CsAsSe2 in Cm, monoclinic
functional: an optimally tuned hybrid (PBE-based, with a spin-orbit correction)
offset of the lowest direct gap above the band gap, calculated with the optimally tuned hybrid: 0.31 eV

Be2PdS3 in P42/mmc, tetragonal
functional: an optimally tuned hybrid (PBE-based, with a spin-orbit correction)
offset of the lowest direct gap above the band gap, calculated with the optimally tuned hybrid: 0.00 eV